- tetragonal Sc4RuPd3 in P4/mmm, no. 123: r2SCAN average atomic basin volume of scandium from Bader analysis 10.6 Å^3, average atomic basin volume of ruthenium from Bader analysis 24.0 Å^3, average atomic basin volume of palladium from Bader analysis 24.3 Å^3
- hexagonal Y2ScMg6 in P6/mmm, no. 191: r2SCAN average atomic basin volume of yttrium from Bader analysis 25.1 Å^3, average atomic basin volume of scandium from Bader analysis 23.5 Å^3, average atomic basin volume of magnesium from Bader analysis 20.1 Å^3
- rhombohedral rubidium hexafluorobismuthate in R-3, no. 148: r2SCAN average atomic basin volume of rubidium from Bader analysis 25.6 Å^3, average atomic basin volume of bismuth from Bader analysis 11.6 Å^3, average atomic basin volume of fluorine from Bader analysis 16.1 Å^3
- tetragonal Zr5Fe4Au in P4/mmm, no. 123: r2SCAN average atomic basin volume of zirconium from Bader analysis 14.9 Å^3, average atomic basin volume of iron from Bader analysis 18.6 Å^3, average atomic basin volume of gold from Bader analysis 24.6 Å^3
- cubic La4Pd12Si in Im-3m, no. 229: r2SCAN average atomic basin volume of lanthanum from Bader analysis 18.8 Å^3, average atomic basin volume of palladium from Bader analysis 19.0 Å^3, average atomic basin volume of silicon from Bader analysis 11.8 Å^3
- hexagonal Hf4InGaP2 in P-6m2, no. 187: r2SCAN average atomic basin volume of hafnium from Bader analysis 15.4 Å^3, average atomic basin volume of indium from Bader analysis 29.0 Å^3, average atomic basin volume of gallium from Bader analysis 24.4 Å^3, average atomic basin volume of phosphorus from Bader analysis 21.6 Å^3
- monoclinic ScPd6Sn2 in C2/m, no. 12: r2SCAN average atomic basin volume of scandium from Bader analysis 10.1 Å^3, average atomic basin volume of palladium from Bader analysis 17.5 Å^3, average atomic basin volume of tin from Bader analysis 17.1 Å^3
- tetragonal Ti8PtCu3 in P4/mmm, no. 123: r2SCAN average atomic basin volume of titanium from Bader analysis 12.9 Å^3, average atomic basin volume of platinum from Bader analysis 22.0 Å^3, average atomic basin volume of copper from Bader analysis 18.1 Å^3